[r2SCAN meta-GGA] Al₂CoS₄ in Fd-3m, no. 227: energy above hull = 0.0 meV/atom, cohesive energy = 4.44 eV/atom, density = 3.23 g/cm³
[r2SCAN meta-GGA] AgBa₂Mg₃ in R-3m, no. 166: unscreened plasma energy of free electrons = 3.39 eV, least unscreened plasma energy over polarisations = 3.29 eV, lowest plasmon = 8.33 eV, plasmonic quality −ε1/ε2 at 633 nm = 1.1, sunlight absorbed by an opaque piece = 32 %, daylight through a 10 nm film = 41 %
[PET-OMat-S+D3(BJ) (machine-learned potential)] antiperovskite Ca₃OSn, +0.75% (110) biaxial strain: lowest optical phonon at the zone centre (negative if imaginary) = 114.2 cm⁻¹
[r2SCAN meta-GGA] MgTiRhAl in F-43m, at 300 K: median free path (heat carriers) = 37 nm, median speed (heat carriers) = 3.3 km/s, median lifetime (heat carriers) = 11 ps